r2SCAN run on Hf3N2S in P-6m2 finished: cell volume V (Z = 1) = 79.68 Å³
PBE run on TaCuAl in Cmcm finished: cell volume V (Z = 8) = 350.6 Å³
PBEsol run on MgHgZnCdTe4 in Cm finished: cell volume V = 518.7 Å³, number of formula units Z = 2, volume per atom = 32.42 Å³
r2SCAN run on NaAlTi3O8 in Cm finished: cell volume V = 279.2 Å³, number of atoms in the cell = 26
SevenNet-l3i5 (machine-learned potential) run on rock-salt InSb in Fm-3m finished: cell volume V = 231.9 Å³, number of formula units Z = 4
r2SCAN run on EuUO4 in R-3m finished: cell volume V (hexagonal axes) = 238.7 Å³, number of formula units Z = 3
PBE run on La2HfN3F in P4/nmm finished: cell volume V = 229.0 Å³, number of formula units Z = 2
PET-MAD-S 1.6 (machine-learned potential) run on ScNbC2 in R-3m finished: cell volume V (hexagonal axes, 12 atoms) = 142.4 Å³